Computed values

DFT (r2SCAN) run on CeMgRuRh (Pmmm) finished: unit cell volume (4 atoms) = 69.52 Å³, volume per atom = 17.38 Å³
DFT (PBEsol) run on BAlN2 (Pmn21) finished: unit cell volume (Z = 2) = 64.00 Å³
DFT (PBEsol) run on HfSn2PtS8 (C2/m) finished: unit cell volume (Z = 2) = 532.0 Å³, volume per atom = 22.16 Å³
LAK run on Ba2HfZrO6 (P4/mmm) finished: unit cell volume = 150.1 Å³, number of formula units Z = 1, volume per atom = 15.01 Å³
PET-OMat-S (machine-learned potential) run on Hg2Cd3S4Se (R3m) finished: unit cell volume (hexagonal axes) = 816.4 Å³, number of atoms in the cell = 30
PET-OMat-S (machine-learned potential) run on Pd8SbTe2 (C2/m) finished: unit cell volume = 384.5 Å³, number of atoms in the cell = 22
DFT (r2SCAN) run on TaVC (P3m1) finished: unit cell volume = 37.08 Å³, number of atoms in the cell = 3, volume per atom = 12.36 Å³
r2SCAN+U run on Mn2Cr(PO4)2 (P21/c) finished: unit cell volume (Z = 2) = 320.6 Å³
DFT (PBEsol) run on Pt2BC2 (I4/mmm) finished: unit cell volume = 103.3 Å³, number of formula units Z = 2
WC run on YFe (P63/mmc) finished: unit cell volume = 78.17 Å³, number of atoms in the cell = 4, volume per atom = 19.54 Å³
DFT (r2SCAN) run on LaBiAl2O6 (R32) finished: unit cell volume (hexagonal axes) = 325.2 Å³, number of atoms in the cell = 30, volume per atom = 10.84 Å³
PET-OMat-S (machine-learned potential) run on Ga2Al3AsSb4 (Cm) finished: unit cell volume = 576.1 Å³, number of atoms in the cell = 20
DFT (PBEsol) run on Tl3SO4F (P-43m) finished: unit cell volume (Z = 1) = 170.4 Å³
r2SCAN+U run on CaCuPt2O6 (Immm) finished: unit cell volume (40 atoms) = 444.8 Å³
DFT (PBEsol) run on SrAg4PBi (R3m) finished: unit cell volume (hexagonal axes, Z = 3) = 449.6 Å³
rVV10 run on PbTaSe2 (P-6m2) finished: unit cell volume (4 atoms) = 101.9 Å³